Calculated properties

* HfMnGe (#62): r2SCAN meta-GGA unit cell volume (12 atoms) 197.9 Å³
* La₂Cu₂O₅ (#9): r2SCAN+U unit cell volume (36 atoms) 477.7 Å³
* Rb₈AgAuBr₆ (#71): r2SCAN meta-GGA unit cell volume 1354 Å³, number of formula units Z 2
* NbO₂ (#60): DFT (PBE) cell volume 143.8 Å³, number of atoms in the cell 12, volume per atom 11.98 Å³
* MnScN₂ (#12): r2SCAN meta-GGA cell volume V 82.80 Å³, number of atoms in the cell 8
* BaCa₂P₂ (#139): r2SCAN meta-GGA unit-cell volume 303.9 Å³, number of formula units Z 2, volume per atom 30.39 Å³
* La₂AsSb (#194): r2SCAN meta-GGA cell volume V 264.0 Å³, number of atoms in the cell 8
* C40 VSi₂: r2SCAN meta-GGA unit cell volume 112.4 Å³, number of formula units Z 3, volume per atom 12.49 Å³
* Hg₅SeTe₄ (#8): r2SCAN meta-GGA cell volume (20 atoms) 686.0 Å³
* AlO(NO₃) (#14): r2SCAN+rVV10 cell volume V (Z = 4) 270.5 Å³
* SrGaTaO₅ (#15): r2SCAN meta-GGA volume of the unit cell (32 atoms) 436.5 Å³
* MnCo (Pm-3m): r2SCAN+rVV10 unit-cell volume (Z = 1) 22.70 Å³
* Pb₃ZnS₃Se (#160): PET-OMat-S (machine-learned potential) unit cell volume (hexagonal axes, Z = 3) 616.6 Å³
* Na₂LaO₂ (#164): r2SCAN+rVV10 unit cell volume 202.6 Å³, number of atoms in the cell 10
* BaAuZnGa₂ (#119): PET-MAD-S 1.6 (machine-learned potential) cell volume V (Z = 2) 223.0 Å³, volume per atom 22.30 Å³
* Ta₂NbN₃ (#174): PW91 cell volume (6 atoms) 70.14 Å³